First-principles data

r²SCAN+SOC run on Nb2TaTi (No. 216) finished: conventional cell volume = 284.1 Å³, number of formula units Z = 4
PET-OMat-S (machine-learned potential) run on AlSnTi2 (No. 194) finished: conventional cell volume = 149.5 Å³, number of formula units Z = 2, volume per atom = 18.69 Å³